Simulation summary

Compound & Space group & Functional & Result \\
\hline
CsZnInCl4 & #11 & r²SCAN+rVV10 & unit cell volume 414.0 Å³; number of formula units Z 2 \\
ordered Hf0.5Ti0.5Si & #31 & PET-OMAD-S (machine-learned potential) & unit cell volume (8 atoms) 125.0 Å³ \\
AgScIrPt & #216 & DFT (r2SCAN) & unit cell volume (16 atoms) 262.7 Å³; volume per atom 16.42 Å³ \\
BAl3As2P2 & #6 & SevenNet-0 (machine-learned potential) & unit cell volume 155.3 Å³; number of atoms in the cell 8; volume per atom 19.41 Å³ \\
Na3Tb2DyS6 & #12 & DFT (r2SCAN) & unit cell volume (Z = 2) 545.8 Å³; volume per atom 22.74 Å³ \\
Ca5Ta4O15 & #165 & r²SCANh & unit cell volume 601.9 Å³; number of formula units Z 2 \\
MnNiAs & #62 & DFT (r2SCAN) & unit cell volume 166.3 Å³; number of formula units Z 4 \\
Rb2ZrF6 & #164 & LAK & unit cell volume 151.0 Å³; number of formula units Z 1 \\
MnRh2Ge4 & #123 & hybrid DFT (HSE06) & unit cell volume (7 atoms) 102.7 Å³ \\
Ag8Ga & #139 & SG4 & unit cell volume 297.5 Å³; number of atoms in the cell 18 \\
Eu2Cu2SiGe & #187 & SevenNet-0 (machine-learned potential) & unit cell volume 128.6 Å³; number of formula units Z 1 \\
HfNb3B4 & Pmm2 & DFT (r2SCAN) & unit cell volume 94.08 Å³; number of atoms in the cell 8 \\